DFT results

Compound, Space group, Case, Method, Remark, Result
barium lanthanum cobalt oxide Ba6La2Co4O15, Cc, -, r2SCAN+U, -, net magnetization 0.30 μB per atom
intermetallic Sc3RhAl2, P4/mmm, -, r²SCAN, -, "unscreened Drude plasma frequency ħω_p 3.93 eV; minimum principal-axis bare plasma energy ħω_p,min 3.25 eV; energy of the lowest-lying plasmon 13.98 eV; opaque-surface solar absorptance α_sol 45 %; luminous transmittance T_lum for a 10 nm thin film 20 %; width of the hyperbolic region 0.00 eV"
sodium cadmium chloride NaCdCl3, R-3, -, HSE06, -, calculated energy band gap 5.25 eV
CsNaMg2SbAs, Imm2, -, DD-RSH-CAM, -, calculated energy band gap 1.64 eV
copper manganese iron oxide CuMn3Fe8O16, R3m, -, r2SCAN+U, -, calculated band gap of the insulating spin channel 1.06 eV
intermetallic HfNb5, Cmmm, external pressure of 7.5 GPa, HISS, -, N(E) within ~0.2 eV of EF 0.937 states/eV per atom
magnesium gallium fluoride MgGaF5, C222_1, "lithium atom occupying a magnesium lattice site, optimal growth conditions for forming the defect", r2SCAN with HSE06 band edges, further charges may be stable, formation energy in the 0 charge state with the Fermi level at the valence band maximum 0.85 eV; formation energy in the -1 charge state with the Fermi level at the valence band maximum 3.99 eV
VMoS4F, P1, -, r2SCAN+rVV10, -, mass density 3.96 g/cm³; E_hull (compound itself excluded from the hull) 78 meV per atom; cohesive energy per atom 4.73 eV atom⁻¹; Fermi-level density of states 0.12 per eV per atom
scandium gallium germanide ScGa2Ge, P4/mmm, -, r²SCAN, -, optical absorption per unit volume of a small spherical particle in water between 400 and 700 nm 10 μm²/μm³; optical absorption per unit volume of a small spherical particle in water between 700 and 1350 nm 3.0 μm²/μm³
"amorphous phosphorus-tellurium-selenium (5 at.% P, 25 at.% Te and 70 at.% Se)", -, -, r2SCAN+rVV10, a learned potential made the glass; this method failed its lab check; its conductivities tend to be low, 600 K thermal conductivity by the Allen-Feldman (AF) method 0.137 W m⁻¹ K⁻¹
Cd4GeS5Te, Cc, -, HSE06, -, calculated energy band gap 2.44 eV
gadolinium plutonium bromide GdPuBr6, C2, -, r2SCAN+rVV10 shifted to the HSE06 gap, -, direct absorption edge (α = 1 μm⁻¹) 3.75 eV; calculated absorption onset energy minus bandgap 0.35 eV; direct absorption edge (α = 10 μm⁻¹) 5.82 eV; coefficient of direct absorption for 589 nm light 0.00 per μm; ideal solar conversion efficiency of a 0.5 micron thick PV cell without phonon-assisted absorption 0.3 %